Within PET-OMat-S (machine-learned potential), Al4As4GaInP2 (Cm, no. 8) is found to have a volume of 23.5 Å³/atom. Within r2SCAN meta-GGA, Sc<sub>3</sub>Ni<sub>2</sub>Zn<sub>9</sub> (Immm) is found to have a volume of 15.3 Å³/atom.